LaTaO4 (space group P2/c, #13) was studied in DFT-r2SCAN, where its wavenumber of the most intense infrared band equals 631 cm-1, its integrated IR intensity (strongest peak) equals 1294 km/mol, its ΣI_IR equals 6341 km/mol and its highest longitudinal-optic (LO) polar mode frequency equals 817 cm-1.
GaRuSbO6 (space group P42nm, #102) was studied in DFT-r2SCAN, where its per-atom electron population of the occupied Sb(5s) states equals 0.8, its VBM-referenced center of mass of the occupied Sb 5s partial DOS equals -9.24 eV, its per-atom electron population of the occupied Sb(5p) states equals 1.1, its VBM-referenced center of mass of the occupied Sb 5p partial DOS equals -6.07 eV, its per-atom electron population of the occupied O(2p) states equals 4.9 and its VBM-referenced center of mass of the occupied O 2p partial DOS equals -4.07 eV.